{"compound": "Na₃TlI₄", "space_group": "Cmmm", "method": "DFT (PBEsol)", "unit cell volume [Å³]": 563.6, "number of formula units Z": 2}